DFT results

Al2AsSbO8 (space group Cmmm) by DFT-LDA → ΔE_f -2.39 eV per atom
Mn3Ga (space group P63/mmc) by GGA-PBEsol (remark: not the ground state) → mean atomic volume 11.4 Å³/atom